| Crystal | Space group | Method | Remark | Result |
|---|---|---|---|---|
| CaAl2HfO6 | C2/c, no. 15 | DFT (r2SCAN) | - | conventional cell volume (40 atoms) 484.8 Å³; volume per atom 12.12 Å³ |
| NaLaRu2O6 | P4/mmm, no. 123 | DFT (PBEsol) | doubtful | conventional cell volume 117.4 Å³; number of formula units Z 1; volume per atom 11.74 Å³ |